Formula	Symmetry	System	Theory	Remark	Result
La4PS2Te	P2/m, monoclinic	-	r2SCAN+rVV10	-	stiffness coefficient c11 128 GPa; stiffness coefficient c12 40.2 GPa; stiffness coefficient c13 58.4 GPa; stiffness coefficient c22 131 GPa; stiffness coefficient c23 58.6 GPa; stiffness coefficient c33 110 GPa
Na2ScO6I	R-3	(11-20) surface, 11.0 Å film	r2SCAN+D3(BJ)	-	surface electron affinity (EA) 5.12 eV
H2I5In	P1, triclinic	-	r2SCAN+D3(BJ)	-	volume 36.3 Å³ per atom
COZr4	Pnc2, orthorhombic	-	DFT (r2SCAN)	-	λep 0.64; percentage of the electron-phonon coupling constant λ from the three lowest branches 18 %; Tc 4.3 K; Tc^aniso 4.3 K; Tc^McMillan 4.9 K; Tc^AD 5.0 K
rubidium lanthanum indium sulfide Rb3La2InS6	C2/m, monoclinic	-	r2SCAN+rVV10	-	electron effective mass 0.87 m₀
calcium nickel indium silicide Ca3NiIn3Si2	P-62m, hexagonal	-	DFT (r2SCAN)	metallic, and in good metals electrons carry most of the heat	Pugh's ratio B/G 1.44; compressional wave velocity 5.01 km/s; vt 3.01 km/s; Debye sound velocity vD 3.32 km/s; θD 354 K; minimum lattice thermal conductivity 0.78 W/m·K
lithium chloride LiCl2	P-1, triclinic	-	r2SCAN+rVV10	-	conduction-band effective mass at 5° from [11−1] 0.71 m₀; conduction-band effective mass at 5° from [1−10] 9.2 m₀; conduction-band effective mass at 33° from [111] 18 m₀
rubidium calcium actinium chloride RbCaAcCl6	P-31c, trigonal	-	r2SCAN+rVV10	-	Ca NQCC (absolute value) 0.208 MHz; max. NQR freq. (Ca) 0.045 MHz; main component Vzz of the EFG tensor at Ac 11.8 ×10²¹ V/m²; Ac-site field-gradient asymmetry parameter 0.00; main component Vzz of the EFG tensor at Cl -2.40 ×10²¹ V/m²; Cl-site field-gradient asymmetry parameter 0.41
palladium gold phosphide Pd5AuP	P4/mmm, tetragonal	-	DFT (r2SCAN)	-	E_f -0.34 eV atom⁻¹
BaSrF4	I41/amd	-	DFT (r2SCAN)	-	main component Vzz of the EFG tensor at Ba 3.03 ×10²¹ V/m²; Ba-site field-gradient asymmetry parameter 0.00; Ba NQCC (absolute value) 17.3 MHz; max. NQR freq. (Ba) 8.63 MHz; main component Vzz of the EFG tensor at Sr -0.89 ×10²¹ V/m²; Sr-site field-gradient asymmetry parameter 0.00
Sr2Sc2O5	Ima2	-	DFT (r2SCAN)	-	volume 14.9 Å³ per atom
C8H5BrO3	P2_1/c, monoclinic	-	r2SCAN+rVV10	-	dNN(H–O) 1.00 angstrom; dNN(C–H) 1.08 angstrom; dNN(C–O) 1.22 angstrom; NN C–C separation 1.38 angstrom; dNN(C–Br) 1.89 angstrom
CdMgSe (Cd fraction 0.0625)/indium phosphide heterojunction, (110) orientation, at the in-plane lattice constant of InP	-	-	HSE06 + spin-orbit coupling	this method failed a lab check: barrier for electrons	conduction band offset Ec(InP) − Ec(Cd0.0625Mg0.9375Se) -0.677 eV
intermetallic Fe4Ni5	I4/mmm, tetragonal	-	DFT (r2SCAN)	-	Fe 3d partial density of states at the Fermi level per eV per Fe atom 1.07; Ni 3d partial density of states at the Fermi level per eV per Ni atom 0.72
intermetallic Nb4VSn2	R-3m, rhombohedral	-	DFT (r2SCAN)	-	volume 18.5 Å³ per atom
magnesium titanium oxide Mg6TiO8	Fm-3m, cubic	Li_{Mg} center, in the growth that favours it most	r2SCAN with HSE06 band edges	further charges may be stable	energy of formation for net charge 0 with the electron chemical potential at the VBM 1.58 eV; energy of formation for net charge -1 with the electron chemical potential at the VBM 2.85 eV
VPt6Ag	P4/mmm	-	DFT (r2SCAN)	-	stiffness coefficient c11 326 GPa; stiffness coefficient c12 199 GPa; stiffness coefficient c13 193 GPa; stiffness coefficient c33 312 GPa; stiffness coefficient c44 97.9 GPa; stiffness coefficient c66 105 GPa
C13H9NO2	P2_1, monoclinic	-	r2SCAN+rVV10	-	electron effective mass for density of states calculations 9.5 m₀; CB effective density of states at 300 K 7.3e+20 cm^-3; energy difference between the first and second conduction bands 0.00 eV; effective hole mass 23 m₀; DOS effective mass m*_DOS (holes) 17 m₀; effective valence band density of states (300 K) 1.7e+21 cm^-3
Hf3ZnN	Cmcm	-	DFT (r2SCAN)	-	N NQCC (absolute value) 0.210 MHz; max. NQR freq. (N) 0.194 MHz
Ba2Cu(PO4)2	C2/m	-	DFT (r2SCAN)	-	average self-force constant of Ba 105 N/m; average self-force constant of Cu 227 N/m; average self-force constant of P 991 N/m; average self-force constant of O 319 N/m
Ca2Ge7O16	P-4b2, tetragonal	V_{O} center, site 8i at 0.0 0.38 0.25	r2SCAN with HSE06 band edges	further charges may be stable	ZPL of the conduction-band-to-defect transition (initial charge state +1) 2.61 eV; reorganization energy for electron capture by the q = +1 defect 1.38 eV; average phonon energy ⟨ħω⟩ for electron trapping at a defect of charge +1 53 meV; Huang–Rhys factor (lower bound) for electron capture in the +1 charge state 26.3; classical ΔEb for nonradiative electron capture at charge +1 0.27 eV; emission maximum assuming radiative electron capture by a center of charge +1 1.23 eV
CsSbF4 (cesium tetrafluoroantimonate)	Pbam, orthorhombic	O_{F} center, site 4h at 0.16 0.1 0.5	r2SCAN with HSE06 band edges	-	charge-state transition level (0/−1) referenced to the VBM 2.67 eV; charge-state transition level (0/−1) under the CBM 3.17 eV
CaNi4O6S2	P-3m1, trigonal	-	DFT (PBEsol)	-	mean nearest-neighbor separation 1.992 angstrom; lattice constant a 5.760 angstrom; c lattice constant 5.496 angstrom; mean O–neighbor distance (3 nearest neighbors) 1.912 angstrom
LuRh2 (110) on a hafnium triselenide (001) substrate	-	-	r2SCAN+rVV10	this method failed a lab check: work of separation	work per unit area to separate the interface into two free surfaces 1.97 J/m2
intermetallic Ca4MgAg5	P4/mmm, tetragonal	-	DFT (r2SCAN)	-	G 18.5 GPa; Young's modulus (Y) 48.7 GPa; Poisson's ratio (μ) 0.32; calculated density 5.09 g/cm^3; bulk modulus B 44.2 GPa; A^U 0.32
intermetallic Mg2Pd3Zn	P4/mmm, tetragonal	-	hybrid DFT (HSE06)	-	volume 15.2 Å³ per atom
C9H9ClN4O	P-1, triclinic	-	r2SCAN+rVV10	-	E_f -0.10 eV atom⁻¹
intermetallic CaLa2YBi4	P2/m, monoclinic	-	r2SCAN+rVV10	-	real part of the dielectric constant at a wavelength of 633 nm 5.4; ε2 at 633 nm 8.2
MnCrN2	P63/mmc	-	DFT (r2SCAN)	-	mean Mn Bader volume 8.0 Å³; mean Cr Bader volume 7.7 Å³; mean N Bader volume 9.9 Å³
magnesium manganese tantalum nitride Mg3MnTa2N6	C2/m, monoclinic	-	DFT (r2SCAN)	-	Mn 3d partial density of states at the Fermi level per eV per Mn atom 0.45; Ta 5d partial density of states at the Fermi level per eV per Ta atom 0.11; N 2p partial density of states at the Fermi level per eV per N atom 0.074
CaTa2O6 (calcium metatantalate)	C2/m, monoclinic	-	PET-OMAD-S (machine-learned potential)	-	lowest optical phonon frequency at Γ (imaginary shown as negative) 112.5 cm^-1; average lattice thermal conductivity at 300 K 5.978 W/m·K; directionally averaged lattice thermal conductivity at 300 K without isotope scattering 5.990 W/m·K
intermetallic Ca2Rh2GaSn3	Cm, monoclinic	-	DFT (r2SCAN)	-	dNN(Rh–Ga) 2.60 angstrom; dNN(Rh–Sn) 2.67 angstrom; dNN(Ca–Rh) 2.93 angstrom